DFT results

Task: estimate the r2SCAN meta-GGA result for a-Fe$_{67}$Ta$_{5}$Si$_{12}$B$_{16}$ (at.%) (remark: a learned potential made the glass).
Answer: phonon heat capacity C$_{v}$(500 K) in the harmonic approximation 0.453 J/g·K and phonon heat capacity C$_{v}$(600 K) in the harmonic approximation 0.461 J/g·K

Task: estimate the r2SCAN+rVV10 result for a cubic Ag(111)/orthorhombic BaPdS$_{2}$(010) junction, coincidence cell 3.
Answer: shortest nearest-neighbor distance across the interface 2.62 Å and potential step due to the interface dipole 1.31 eV

Q: What does r2SCAN with HSE06 band edges give for a sulfur vacancy in chalcopyrite AgInS$_{2}$ in I$\bar{4}$2d, #122 (at the defect's most favorable μ limit) (remark: further charges may be stable)?
A: The energy of formation for net charge +2 with the electron chemical potential at the VBM is 0.58 eV and the energy of formation for net charge 0 with the electron chemical potential at the VBM is 1.48 eV.

Q: What does r2SCAN meta-GGA give for La3MoN5 in I4/mcm (remark: has imaginary modes; without LO-TO splitting)?
A: The ω$_{max}$(Γ) is 908 1/cm.

Q: What does PET-MAD-S 1.6 (machine-learned potential) give for As1 Cd1 In1 S1 in R3m, #160?
A: The lowest optical-branch frequency at the BZ center (negative for an imaginary mode) is 40.45 1/cm.

Q: What does r2SCAN with HSE06 band edges give for the V$_{3}$Si/Si(001) contact, with Ga segregation (remark: this method failed its lab check)?
A: The electron injection barrier is 0.48 eV and the hole injection barrier is 0.64 eV.

Q: What does r2SCAN meta-GGA give for kappa-Ga$_{2}$O$_{3}$ in Pna2$_{1}$, #33?
A: The low-frequency dielectric constant is 17.
In experiments on Ga2O3 (C2/m), the static permittivity is 10 (approximate).

Q: What does r2SCAN meta-GGA give for Hf3 Ni12 Zn1 in P4/mmm, #123?
A: The saturation magnetic polarisation J$_{s}$ is 0.067 T and the spin polarisation P(E$_{F}$) is -60 %.

Q: What does DFT (PBEsol) give for Cu3Au-type VIr$_{3}$?
A: The electrical resistivity at 300 K is 11 μΩ-cm.

Task: estimate the r2SCAN+rVV10 with HSE06 band edges result for rhombohedral MoS$_{2}$(0001)/cubic BaF$_{2}$(111).
Answer: barrier height for holes going from MoS$_{2}$ to BaF$_{2}$ 3.11 eV and barrier height for electrons going from BaF$_{2}$ to MoS$_{2}$ -4.31 eV

Task: estimate the WC result for a neutral boron interstitial in Al2 B3 In1 N6 in Cm, #8 (supercell of 36 atoms) (remark: doubtful: the moment doesn't fit the electron count, so bands are partly filled on this k-mesh).
Answer: net spin magnetic moment per cell 0.545 μ_B and maximum site-projected spin moment 0.055 μ_B

Task: estimate the r2SCAN+U result for Cr4 F11 O1 in C2, #5.
Answer: elastic modulus c$_{44}$ 77.9 GPa, elastic modulus c$_{55}$ 83.8 GPa, elastic modulus c$_{66}$ 55.2 GPa, elastic modulus c$_{15}$ -25.9 GPa, elastic modulus c$_{25}$ 45.4 GPa and elastic modulus c$_{35}$ 0.6 GPa

Q: What does PET-OMAD-S (machine-learned potential) give for SrMoIr in P4/nmm?
A: The lowest optical-branch frequency at the BZ center (negative for an imaginary mode) is 87.45 1/cm.

Q: What does DD-RSH-CAM give for Mg on La's site in La2SnS5 in Pbam?
A: The (0/−1) charge transition level above the VBM is 0.01 eV and the (0/−1) charge transition level below the CBM is 0.63 eV.

Q: What does r2SCAN+rVV10 give for Cd1 I4 Zn1 in I4$_{1}$cd, #110?
A: The total magnetic moment per atom is 0.0 μ_B/atom.

Task: estimate the r2SCAN+rVV10 result for C$_{5}$H$_{6}$N$_{2}$O$_{2}$S in P$\bar{1}$, #2.
Answer: electric field gradient V$_{zz}$ at S 2.39 ×10²¹ V/m², quadrupole asymmetry parameter for sulfur 0.47, size of the S NMR quadrupolar coupling C$_{Q}$ 4.00 MHz and frequency of the uppermost S NQR line 2.07 MHz

Q: What does r2SCAN+rVV10 give for Ag1 Ce1 Se3 Sr1 in Cmcm, #63?
A: The DOS-weighted average of E − E$_{VBM}$ over occupied Se 4p states is -2.96 eV.

Q: What does r2SCAN meta-GGA give for La3Rh4As4 in Immm?
A: The partial DOS of La 5d states at E$_{F}$ per eV and La atom is 0.39, the partial DOS of La 4f states at E$_{F}$ per eV and La atom is 0.056, the partial DOS of Rh 4d states at E$_{F}$ per eV and Rh atom is 0.39, the partial DOS of As 4s states at E$_{F}$ per eV and As atom is 0.011 and the partial DOS of As 4p states at E$_{F}$ per eV and As atom is 0.19.

Task: estimate the HSE06, with r2SCAN's spin-orbit correction result for Ge1 Mg1 P2 in I$\bar{4}$2d, #122 (light: 450, lifetime: 1, gap: HSE06, bands: semilocal).
Answer: theoretical energy gap of the cell's light-absorbing material 2.10 eV
Measurements on Ge1 Mg1 P2 (sphalerite, F-43m) find a band gap of 2.0 eV.

Q: What does PBE0 give for clinopyroxene CaMgSi$_{2}$O$_{6}$?
A: The ΔE$_{f}$ is -3.1 eV/atom.
Experimentally, it has a formation enthalpy of -3206.2 kJ/mol (diopside, 298 K).

Task: estimate the r2SCAN+rVV10 result for Br6 Po1 Rb2 in I4/m, #87.
Answer: CBM effective mass 0.56 m₀

Q: What does r2SCAN+rVV10 give for Fe4 Se3 Te1 in Amm2, #38?
A: The elastic modulus c$_{11}$ is 69.3 GPa, the elastic modulus c$_{12}$ is 25.2 GPa, the elastic modulus c$_{13}$ is 12.7 GPa, the elastic modulus c$_{22}$ is 67.9 GPa, the elastic modulus c$_{23}$ is 12.7 GPa and the elastic modulus c$_{33}$ is 27.7 GPa.

Task: estimate the r2SCAN meta-GGA result for Ga1 Sc1 in Cmmm, #65 (remark: metallic, and in good metals electrons carry most of the heat).
Answer: K/μ 1.81, longitudinal sound velocity 5.36 km/s, v$_{t}$ 3.02 km/s, mean sound velocity v$_{m}$ 3.36 km/s, Θ$_{D}$ 377 K and minimum lattice thermal conductivity κ$_{min}$ 0.90 W m-1 K-1

Task: estimate the r2SCAN meta-GGA result for the Au3 Y1(021) surface in Pmmn, #59.
Answer: electron work function 4.1 eV

Task: estimate the r2SCAN-L result for Cu2 Mg1 Y2 in P4/mbm, #127 (remark: doubtful: it includes the strain energy of another functional's geometry).
Answer: ΔE$_{f}$ -0.2 eV/atom

Task: estimate the r2SCAN with HSE06 band edges result for Al on Ti's site in Bi4Ti3O12 in Pc (site 2a at 0.58 0.25 0.36) (remark: further charges may be stable).
Answer: (+3/−1) charge transition level above the VBM 0.59 eV and (+3/−1) charge transition level below the CBM 3.24 eV

Q: What does MACE-MPA-0 (machine-learned potential) give for Ba1 Mg3 O4 in Pm$\bar{3}$m, #221 (remark: doubtful: the cell and its end members may not have kept one structure)?
A: The MgO–BaO mixing energy (Fm$\bar{3}$m endmembers as reference) is 662.8 meV per atom.

Task: estimate the r2SCAN meta-GGA result for Pd5GaAs in P4/mmm (remark: has imaginary modes; without LO-TO splitting).
Answer: ω$_{max}$(Γ) 241 1/cm

Task: estimate the r2SCAN meta-GGA result for In2Ga4P3Sb3 in P3m1.
Answer: mean atomic volume 26 Å^3/atom

Q: What does r2SCAN meta-GGA give for Ge6 Rh7 Tm4 in Im$\bar{3}$m, #229?
A: The ⟨V$_{Bader}$⟩(Tm) is 13.8 Å^3, the ⟨V$_{Bader}$⟩(Rh) is 18.1 Å^3 and the ⟨V$_{Bader}$⟩(Ge) is 16.9 Å^3.

Task: estimate the r2SCAN+rVV10 result for Ac3 Cs3 Se8 Th1 in R$\bar{3}$m, #166.
Answer: root mean square atomic displacement (Se, ∥ c, 298 K) 0.119 Å and rms vibrational amplitude of selenium in a direction perpendicular to c at 298 K 0.111 Å

Q: What does r2SCAN meta-GGA give for fcc K?
A: The interband contribution to ε$_{2}$ at 3 eV is 0.08 and the interband contribution to ε$_{2}$ at 5 eV is 0.04.